VNi4Pt (P21/m, no. 11) was studied in r²SCAN, where its ΔE_hull equals 54 meV per atom, its atomisation energy per atom equals 5.03 eV atom⁻¹, its density of states at the Fermi level equals 0.92 per eV per atom, its bare Sommerfeld coefficient equals 13.08 mJ/(mol K²), its density equals 11.43 g/cc and its spin-orbit-corrected formation energy per atom equals -0.200 eV atom⁻¹. Within PBEsol+DMFT, ordered Hf1.5Ti0.5BiP (P3m1, no. 156) is found to have a Sommerfeld coefficient of 2.588 mJ/(mol K²). Within PET-MAD, harmonic, at constant volume, on a structure that the potential relaxed and DFT didn't, Sn3Se5 (C2/m, no. 12) is found to have a harmonic vibrational heat capacity at T = 298 K using a machine-learning force field (MLFF) of 192.0 J/(mol K). TiTa2W4 (C2/m, no. 12) was studied in PBEsol+DMFT, where its Sommerfeld coefficient equals 13.489 mJ/(mol K²). Within r²SCAN, ZrTi2Ir2In3 (Amm2) is found to have a ΔE_hull of 24 meV per atom, an atomisation energy per atom of 5.19 eV atom⁻¹, a density of states at the Fermi level of 0.26 per eV per atom, a bare Sommerfeld coefficient of 4.96 mJ/(mol K²), a density of 10.27 g/cc and a spin-orbit-corrected formation energy per atom of -0.631 eV atom⁻¹. As measured, unstrained NbN (phase not stated) has a Sommerfeld coefficient of 2.6 mJ/(mol K²) (low-temperature specific heat). Within PBEsol+DMFT, WC-type niobium nitride (NbN) (sheared by +4.5% between the [0001] and [11-20] axes) is found to have a Sommerfeld coefficient of 0.292 mJ/(mol K²). Pd5AuAl (P4/mmm, no. 123) was studied in r²SCAN, where its ΔE_hull equals 81 meV per atom, its atomisation energy per atom equals 4.27 eV atom⁻¹, its density of states at the Fermi level equals 0.45 per eV per atom, its bare Sommerfeld coefficient equals 7.49 mJ/(mol K²), its density equals 11.37 g/cc and its spin-orbit-corrected formation energy per atom equals -0.337 eV atom⁻¹. Within PBEsol+DMFT, VNi5 (F-43m, no. 216) (lattice fixed to that of ZrNi5) is found to have a Sommerfeld coefficient of 23.718 mJ/(mol K²). SrCo2Ge2 (Fmmm, no. 69) was studied in PBEsol+DMFT, where its Sommerfeld coefficient equals 6.320 mJ/(mol K²). MnGa6 (P21/m, no. 11) was studied in r²SCAN, where its ΔE_hull equals 104 meV per atom, its atomisation energy per atom equals 2.89 eV atom⁻¹, its density of states at the Fermi level equals 0.38 per eV per atom, its bare Sommerfeld coefficient equals 6.23 mJ/(mol K²) and its density equals 6.41 g/cc. Within a learned potential, harmonic, at constant volume, without any electrons' part, on a structure that the potential relaxed and DFT didn't, Y2N (R-3m, no. 166) is found to have a harmonic vibrational heat capacity at T = 298 K using a machine-learning force field (MLFF) of 66.3 J/(mol K). Within PBEsol+DMFT, LaCoNi (Imma, no. 74) is found to have a Sommerfeld coefficient of 11.052 mJ/(mol K²). Within r²SCAN, MgSc2SnO6 (R3, no. 146) is found to have a vibrational entropy at 50 K of 5 J/(mol K), a vibrational entropy at 100 K of 28 J/(mol K), a vibrational entropy at 200 K of 98 J/(mol K), a vibrational entropy at 298 K of 164 J/(mol K), a vibrational entropy at 600 K of 314 J/(mol K) and a vibrational entropy at 1000 K of 435 J/(mol K). Ni19Ge12 (C2, no. 5) was studied in r²SCAN, where its ΔE_hull equals 1 meV per atom, its atomisation energy per atom equals 4.62 eV atom⁻¹, its density of states at the Fermi level equals 0.57 per eV per atom, its bare Sommerfeld coefficient equals 41.9 mJ/(mol K²) and its density equals 8.63 g/cc. Mg3ZnIn3 (Cmmm, no. 65) was studied in r²SCAN, where its ΔE_hull equals 59 meV per atom, its atomisation energy per atom equals 2.05 eV atom⁻¹, its density of states at the Fermi level equals 0.38 per eV per atom, its bare Sommerfeld coefficient equals 6.23 mJ/(mol K²) and its density equals 5.16 g/cc. Within PBEsol+DMFT, IrCoIn2 (P4/mmm, no. 123) is found to have a Sommerfeld coefficient of 16.552 mJ/(mol K²). Ti3Fe2Ni (P4/mmm, no. 123) was studied in r²SCAN, where its ΔE_hull equals 15 meV per atom, its atomisation energy per atom equals 4.94 eV atom⁻¹, its density of states at the Fermi level equals 0.62 per eV per atom, its bare Sommerfeld coefficient equals 8.76 mJ/(mol K²) and its density equals 6.54 g/cc. Mg2Pd3Sn (Cmmm, no. 65) was studied in r²SCAN, where its ΔE_hull equals 34 meV per atom, its atomisation energy per atom equals 3.82 eV atom⁻¹, its density of states at the Fermi level equals 0.34 per eV per atom, its bare Sommerfeld coefficient equals 4.74 mJ/(mol K²), its density equals 8.17 g/cc and its spin-orbit-corrected formation energy per atom equals -0.655 eV atom⁻¹. Within ab initio molecular dynamics (r2SCAN, at a learned potential's melting point), Tm11Ir4In9 (Cmmm) is found to have a ΔH_fus (AIMD) of 499 kJ/mol, a ΔV_fus/V_solid of 7.4 %, a solid-phase volume Vs at the calculated Tm (AIMD) of 24.50 Å^3/atom, a melt density from ab initio molecular dynamics at the calculated melting temperature of 9.62 g/cc, an AIMD mean atomic diffusivity in the liquid at the calculated Tm of 0.7 10⁻⁵ cm²/s and a DFT-MD melt DOS(EF) at the computed melting point of 0.62 per eV and atom. Within r²SCAN, Nb6Mo5Mn (Immm) is found to have a ΔE_hull of 26 meV per atom, an atomisation energy per atom of 5.92 eV atom⁻¹, a density of states at the Fermi level of 0.63 per eV per atom, a bare Sommerfeld coefficient of 17.8 mJ/(mol K²) and a density of 9.14 g/cc. LaMnGa3 (I-4m2, no. 119) was studied in r²SCAN, where its ΔE_hull equals 7 meV per atom, its atomisation energy per atom equals 3.71 eV atom⁻¹, its density of states at the Fermi level equals 0.36 per eV per atom, its bare Sommerfeld coefficient equals 4.30 mJ/(mol K²) and its density equals 6.69 g/cc. Cr6C (C2/m, no. 12) was studied in PET-OMat, harmonic, on a structure that the potential relaxed and DFT didn't, where its MLIP ratio of the top to the bottom of the first phonon gap (1 if gapless) equals 1.12, its zero-point vibrational energy (ZPVE) from a machine-learning interatomic potential equals 55.1 meV per atom and its harmonic lattice entropy at 298 K from ML force field phonons equals 144.2 J/(mol K). VCr2Ga (Ama2, no. 40) was studied in r²SCAN, where its vibrational entropy at 50 K equals 5.2 J/(mol K), its vibrational entropy at 100 K equals 28.4 J/(mol K), its vibrational entropy at 200 K equals 77.2 J/(mol K), its vibrational entropy at 298 K equals 112.4 J/(mol K), its vibrational entropy at 600 K equals 179.2 J/(mol K) and its vibrational entropy at 1000 K equals 229.6 J/(mol K). LaYPtGa (Amm2, no. 38) was studied in r²SCAN, where its ΔE_hull equals 74 meV per atom, its atomisation energy per atom equals 5.09 eV atom⁻¹, its density of states at the Fermi level equals 0.63 per eV per atom, its bare Sommerfeld coefficient equals 5.96 mJ/(mol K²), its density equals 8.21 g/cc and its spin-orbit-corrected formation energy per atom equals -0.937 eV atom⁻¹.